| crystal | space group | functional | result |
|---|---|---|---|
| AgCu3Pt2 | Pm | EAM (force field) | cell volume (Z = 1) 81.14 Å³; volume per atom 13.52 Å³ |
| Li3PrP2 | P-3m1 | r²SCAN | unit cell volume 104.5 Å³; number of atoms in the cell 6 |
| AgIrS2 | R-3m | HSE | unit-cell volume (hexagonal axes) 235.6 Å³; number of formula units Z 3; volume per atom 19.63 Å³ |
| GeRh8 | I4/mmm | GGA-PBEsol | unit cell volume (18 atoms) 244.4 Å³ |